At the r²SCAN level, orthorhombic P6Pd6Sr5 [Pmma] shows a formation energy relative to the convex hull of 0.0 meV per atom, a cohesive energy of 4.24 eV/atom, a N(E_F) of 0.34 per eV per atom, a bare Sommerfeld coefficient of 13.6 mJ/(mol K²) and a theoretical density of 5.99 g/cm^3. According to r²SCAN, MgZr2Sn [P4/mmm] has a formation energy relative to the convex hull of 88 meV per atom, a cohesive energy of 4.43 eV/atom, a N(E_F) of 0.81 per eV per atom, a bare Sommerfeld coefficient of 7.60 mJ/(mol K²), a theoretical density of 6.21 g/cm^3 and a heat of formation with spin-orbit effects included of -0.339 eV/atom. At the r²SCAN level, Lu2OsAg [Fm-3m] shows a formation energy relative to the convex hull of 54 meV per atom, a cohesive energy of 5.26 eV/atom, a N(E_F) of 0.52 per eV per atom, a bare Sommerfeld coefficient of 4.92 mJ/(mol K²), a theoretical density of 13.61 g/cm^3 and a heat of formation with spin-orbit effects included of -0.348 eV/atom. According to r²SCAN, orthorhombic Al4CaNi [Pmma] has a formation energy relative to the convex hull of 4 meV per atom, a cohesive energy of 3.97 eV/atom, a N(E_F) of 0.22 per eV per atom, a bare Sommerfeld coefficient of 3.06 mJ/(mol K²) and a theoretical density of 3.28 g/cm^3.